Compound; Symmetry; Theory; Result
FeAsO4; P3121; r2SCAN+U; "DOS effective mass md* of the conduction band 22 m0; 300 K effective density of conduction-band states NC 2.6e+21 per cm³; energy separation to the next conduction band of the same spin 0.00 eV; hole effective mass mh* 6.4 m0; hole DOS effective mass 7.5 m0; valence band effective density of states Nv at 300 K 5.2e+20 per cm³"
ytterbium rhenium nitride YbReN3; C2/c; r²SCAN; "DOS effective mass md* of the conduction band 3.1 m0; 300 K effective density of conduction-band states NC 1.4e+20 per cm³; energy of the next conduction band above the lowest one 0.00 eV; hole effective mass mh* 14 m0; hole DOS effective mass 7.7 m0; valence band effective density of states Nv at 300 K 5.3e+20 per cm³"
C14H20Br2O2; P2_1/c; r2SCAN+rVV10; "DOS effective mass md* of the conduction band 7.2 m0; 300 K effective density of conduction-band states NC 4.8e+20 per cm³; energy of the next conduction band above the lowest one 0.00 eV; hole effective mass mh* 3.4 m0; hole DOS effective mass 5.7 m0; valence band effective density of states Nv at 300 K 3.4e+20 per cm³"
MgCrSi2O6; C2/c; r2SCAN+U; "DOS effective mass md* of the conduction band 4.7 m0; 300 K effective density of conduction-band states NC 2.6e+20 per cm³; energy separation to the next conduction band of the same spin 0.13 eV; hole effective mass mh* 20 m0; hole DOS effective mass 23 m0; valence band effective density of states Nv at 300 K 2.8e+21 per cm³"
lanthanum gadolinium oxide; Pnma; r²SCAN; "DOS effective mass md* of the conduction band 10 m0; 300 K effective density of conduction-band states NC 8.2e+20 per cm³; energy separation to the next conduction band of the same spin 0.00 eV; hole effective mass mh* 3.7 m0; hole DOS effective mass 3.9 m0; valence band effective density of states Nv at 300 K 1.9e+20 per cm³"
C12H11ClN4O4; P-1; r2SCAN+rVV10; "DOS effective mass md* of the conduction band 5.1 m0; 300 K effective density of conduction-band states NC 2.9e+20 per cm³; energy of the next conduction band above the lowest one 0.11 eV; hole effective mass mh* 14 m0; hole DOS effective mass 8.8 m0; valence band effective density of states Nv at 300 K 6.5e+20 per cm³"
Ca2MgMn2O8·2H2O; P-1; r2SCAN+U; "DOS effective mass md* of the conduction band 3.9 m0; 300 K effective density of conduction-band states NC 1.9e+20 per cm³; energy separation to the next conduction band of the same spin 0.13 eV; hole effective mass mh* 17 m0; hole DOS effective mass 14 m0; valence band effective density of states Nv at 300 K 1.3e+21 per cm³"
lithium strontium iron nitride LiSr2Fe2N3; C2/c; r²SCAN; "DOS effective mass md* of the conduction band 4.1 m0; 300 K effective density of conduction-band states NC 2.1e+20 per cm³; energy separation to the next conduction band of the same spin 0.26 eV; hole effective mass mh* 0.95 m0; hole DOS effective mass 1.8 m0; valence band effective density of states Nv at 300 K 5.9e+19 per cm³"
manganese palladium oxide MnPd2O6; P-31m; r2SCAN+rVV10; "DOS effective mass md* of the conduction band 0.80 m0; 300 K effective density of conduction-band states NC 1.8e+19 per cm³; energy separation to the next conduction band of the same spin 0.34 eV; energy separation to the opposite-spin conduction band minimum 0.21 eV; hole effective mass mh* 3.1 m0; hole DOS effective mass 6.1 m0"
Sr3LaBi3; P213; r2SCAN+rVV10; "DOS effective mass md* of the conduction band 4.5 m0; 300 K effective density of conduction-band states NC 2.4e+20 per cm³; energy of the next conduction band above the lowest one 0.00 eV; hole effective mass mh* 0.34 m0; hole DOS effective mass 0.63 m0; valence band effective density of states Nv at 300 K 1.2e+19 per cm³"
rubidium indium bromide Rb2InBr5; I4mm; r2SCAN+rVV10; "DOS effective mass md* of the conduction band 0.49 m0; 300 K effective density of conduction-band states NC 8.6e+18 per cm³; energy of the next conduction band above the lowest one 1.94 eV; hole effective mass mh* 2.2 m0; hole DOS effective mass 5.7 m0; valence band effective density of states Nv at 300 K 3.4e+20 per cm³"
CoW(PO4)2; P21/m; r2SCAN+U; "DOS effective mass md* of the conduction band 5.0 m0; 300 K effective density of conduction-band states NC 2.8e+20 per cm³; energy separation to the next conduction band of the same spin 0.92 eV; hole effective mass mh* 7.4 m0; hole DOS effective mass 6.4 m0; valence band effective density of states Nv at 300 K 4.1e+20 per cm³"
Ba2CuMgFe2F14; C2/c; r2SCAN+U; "DOS effective mass md* of the conduction band 18 m0; 300 K effective density of conduction-band states NC 1.9e+21 per cm³; energy separation to the next conduction band of the same spin 0.00 eV; energy separation to the opposite-spin conduction band minimum 0.56 eV; hole DOS effective mass 14 m0; valence band effective density of states Nv at 300 K 1.3e+21 per cm³"
actinium mercury fluoride Ac2HgF8; C2/m; r²SCAN; "DOS effective mass md* of the conduction band 0.85 m0; 300 K effective density of conduction-band states NC 2e+19 per cm³; energy of the next conduction band above the lowest one 4.61 eV; hole effective mass mh* 13 m0; hole DOS effective mass 16 m0; valence band effective density of states Nv at 300 K 1.6e+21 per cm³"
Bi2Te2O7; C2/m; r²SCAN; "DOS effective mass md* of the conduction band 0.77 m0; 300 K effective density of conduction-band states NC 1.7e+19 per cm³; energy of the next conduction band above the lowest one 0.22 eV; hole effective mass mh* 1.7 m0; hole DOS effective mass 4.1 m0; valence band effective density of states Nv at 300 K 2.1e+20 per cm³"
sodium cadmium aluminum chloride NaCdAlCl6; P312; r2SCAN+rVV10; "DOS effective mass md* of the conduction band 0.45 m0; 300 K effective density of conduction-band states NC 7.6e+18 per cm³; energy of the next conduction band above the lowest one 0.78 eV; hole effective mass mh* 5.6 m0; hole DOS effective mass 19 m0; valence band effective density of states Nv at 300 K 2.1e+21 per cm³"